Calculated properties

Crystal	Symmetry	Functional	Remark	Result
ZrMnIn₅	P4/mmm, No. 123	r²SCAN	-	net moment per formula unit 0.00 μB
silver tetracyanoborate (AgBC₄N₄)	P-43m, No. 215	r²SCAN	-	magnetic moment 0.00 μB/formula unit
MnReS₄	P2/m, No. 10	RPBE	another spin order may be lower	net moment 0.83 μB/formula unit
HfVH₃	P4/nmm, No. 129	r²SCAN	-	magnetic moment 0.00 μB/formula unit
MnCu3Al4	P4/mmm	GGA-PBEsol	other calculations of this phase find no net moment	net moment 1.18 μB/formula unit
Hf₂ZrFe₉	R-3m, No. 166	r²SCAN	-	total spin moment 18.01 μB/formula unit
Rb2PO3F	Pnma	r²SCAN	-	total magnetic moment per formula unit 0.00 μB
CrNiTe₂	R3m, No. 160	BLYP	doubtful; another spin order may be lower	net moment 2.64 μB/formula unit
Cs₂Au₂Sn	Fdd2, No. 43	HSEsol	-	total spin moment per formula unit 0.00 μB
BaSnRu₂O₆	Imm2, No. 44	GGA-PBE	another spin order may be lower	net magnetic moment per formula unit 2.25 μB
Mg5ZnN4	Pmmn	HSE	-	total magnetic moment per formula unit 0.00 μB
Mn₅Ta	P-62m, No. 189	GGA-PBEsol	another spin order may be lower	net moment per formula unit 3.23 μB